Simulation summary

| Crystal | Space group | Theory | Result |
|---|---|---|---|
| orthorhombic ordered WS₁.₅Te₀.₅ | Pmc2₁ | r²SCAN+D3(BJ) | cell volume 239.5 Å³; number of atoms in the cell 12 |
| delafossite PtCoO₂ | - | PBEsol | cell volume (hexagonal axes, Z = 3) 121.0 Å³ |
| CsPtI5 | C2/m | r²SCAN+rVV10 | cell volume 1085 Å³; number of formula units Z 4 |
| KSiBS4 | I222 | r2SCAN | cell volume 333.1 Å³; number of atoms in the cell 14 |
| monoclinic Cu₂RuTe₃ | C2/m | r²SCAN+rVV10 | cell volume (24 atoms) 524.4 Å³ |
| trigonal HfV₃Cd₂C₂ | P3m1 | PBEsol | cell volume (8 atoms) 111.7 Å³ |
| CsSrCl3 | Pnma | r²SCAN+rVV10 | cell volume (20 atoms) 693.2 Å³ |
| tetragonal MgSc₂Sn | P4/mmm | PET-OMat-S (machine-learned potential) | cell volume (4 atoms) 89.40 Å³; volume per atom 22.35 Å³ |
| cubic KTaO₃ | - | rev-vdW-DF2 | cell volume 64.38 Å³; number of atoms in the cell 5 |
| tetragonal LaSc₂In₃ | P4/mmm | PBEsol | cell volume (Z = 1) 144.6 Å³; volume per atom 24.09 Å³ |
| cubic Sr₂CuSbO₆ | Fm3̄m | MACE-MPA-0 (machine-learned potential) | cell volume (Z = 4) 512.6 Å³ |
| monoclinic Mg₃CuGa₃ | C2/m | r2SCAN | cell volume 510.2 Å³; number of formula units Z 4 |
| Ba(OH)Cl·2H2O | P4/nmm | PBE | cell volume (Z = 2) 263.0 Å³ |
| triclinic Ba₂GaRhSe₅ | P1̄ | r2SCAN | cell volume 499.5 Å³; number of formula units Z 2; volume per atom 27.75 Å³ |
| hexagonal Zr₂Mn₃Ni | P6₃/mmc | r2SCAN | cell volume (Z = 2) 193.6 Å³; volume per atom 16.13 Å³ |
| hexagonal Zr₄SnPN₂ | P6̄m2 | HSE06 | cell volume (8 atoms) 128.6 Å³ |
| ZrZnAlGe | I-4m2 | r2SCAN | cell volume (8 atoms) 137.4 Å³ |
| monoclinic Hg₄Se₃S | Cc | r²SCAN+D3(BJ) | cell volume 850.8 Å³; number of formula units Z 4 |
| Mo24IrSi7 | Im-3 | r2SCAN | cell volume 939.5 Å³; number of atoms in the cell 64; volume per atom 14.68 Å³ |
| rhombohedral Zr₄Ir₃ | R3̄m | r2SCAN | cell volume (hexagonal axes) 411.4 Å³; number of formula units Z 3 |
| monoclinic Ca₂AlTaO₆ | P2₁/c | PBEsol | cell volume (20 atoms) 220.0 Å³ |
| SnZnSSe | P3m1 | r²SCAN+rVV10 | cell volume 204.6 Å³; number of atoms in the cell 8 |
| Ca3Pd7Ga2 | R-3m | r2SCAN | cell volume (hexagonal axes) 662.8 Å³; number of atoms in the cell 36 |
| TlPdF3 | Pm-3m | r2SCAN | cell volume 79.45 Å³; number of atoms in the cell 5; volume per atom 15.89 Å³ |
| NdBi2O4Br | P4/mmm | r2SCAN | cell volume (8 atoms) 145.5 Å³; volume per atom 18.19 Å³ |
| tetragonal HfZrGe₂As₂ | P4mm | r2SCAN | cell volume 112.2 Å³; number of formula units Z 1 |
| tetragonal BaAg₂BSe₄ | I4̄2m | r2SCAN | cell volume 377.4 Å³; number of atoms in the cell 16 |
| C54 TiGe₂ | Fddd | r2SCAN | cell volume 379.7 Å³; number of atoms in the cell 24 |
| orthorhombic Hf₄Co₃Cu | Pmm2 | r2SCAN | cell volume (Z = 1) 128.3 Å³ |
| NbN | Fm-3m | PBE | cell volume (Z = 4) 86.41 Å³ |
| GdCuSi2 | Cmcm | r2SCAN | cell volume 272.5 Å³; number of atoms in the cell 16 |
| orthorhombic Sc₂Zn₂Sn | Cmmm | HSE03 | cell volume (Z = 2) 194.9 Å³ |